* BaZnCm2S5 (I4/mcm): r2SCAN conventional cell volume 828.0 Å³, number of atoms in the cell 36
* BiIrO4 (C2/c): r2SCAN unit-cell volume (24 atoms) 296.4 Å³
* Cd5SSe2Te2 (R3m): HSE12s cell volume V (hexagonal axes, 30 atoms) 730.9 Å³
* V4CoNi4 (I4/mmm): r2SCAN unit cell volume 207.2 Å³, number of formula units Z 2, volume per atom 11.51 Å³
* PbWF6 (R-3): SevenNet-0 (machine-learned potential) unit cell volume (hexagonal axes, Z = 3) 452.4 Å³
* Ti3Zn (Pm-3m): PBE volume of the unit cell (4 atoms) 65.16 Å³, volume per atom 16.29 Å³
* hcp palladium: GFN1-xTB (tight binding) unit-cell volume 31.73 Å³, number of atoms in the cell 2
* AlNiCu (P4mm): BEEF-vdW cell volume 74.94 Å³, number of formula units Z 2
* Mg32Pt16ZnSn15 (Fmm2): r2SCAN unit-cell volume (256 atoms) 4961 Å³
* PbZnTiO4 (I4mm): rev-vdW-DF2 cell volume (14 atoms) 188.3 Å³, volume per atom 13.45 Å³
* RbInPo (Cmcm): PBEsol volume of the unit cell (12 atoms) 489.6 Å³, volume per atom 40.80 Å³
* GaAlO3 (Cm): PBEsol (remark: doubtful: it relaxed to a cell whose proportions differ from the given one's by over 8%) unit cell volume 132.3 Å³, number of formula units Z 2
* CuBe4O4F (P3m1): r2SCAN+U volume of the unit cell 77.80 Å³, number of formula units Z 1
* Ti2PtNiSi2 (P2_1/m): PBEsol volume of the conventional unit cell 164.2 Å³, number of formula units Z 2
* BaLaAlO4 (I4mm): SCAN+rVV10 unit-cell volume (14 atoms) 187.9 Å³
* L21 ZrPd2Al: HSE06 cell volume (Z = 4) 264.4 Å³, volume per atom 16.53 Å³